First-principles data

| formula | space group | theory | unit cell volume [Å³] | number of formula units Z |
|---|---|---|---|---|
| orthorhombic AgScZr2 | Pmm2 | PBEsol | 83.36 | 1 |